At the RPBE level, the (001) facet of Lu6Y6Ni2CuGa3Ge6 (space group P21/m, #11) (remark: on (001), next to Cu and Y) shows a dissociation barrier of adsorbed N2 (RPBE) of 1.08 eV and an ETS for N2 dissociation in RPBE of -0.24 eV.